Calculations on BaCoSi2 [Pmmn, #59] with PBEsol+DMFT yield a Sommerfeld coefficient γ of 6.528 mJ/(mol K²).